DFT results

ScAuSi (P6̄2m)
functional: PET-OMAD-S (machine-learned potential)
unit-cell volume: 152.7 Å³
number of atoms in the cell: 9
volume per atom: 16.97 Å³

ZnYPd₂ (P4/mmm)
functional: PET-OMat-S (machine-learned potential)
unit cell volume: 72.45 Å³
number of atoms in the cell: 4
volume per atom: 18.11 Å³

Zr₃TlO (Cmcm)
functional: r2SCAN
unit cell volume: 370.2 Å³
number of formula units Z: 4

NbTiO₄ (I4̄m2)
functional: PET-OMat-S (machine-learned potential)
conventional cell volume (12 atoms): 154.4 Å³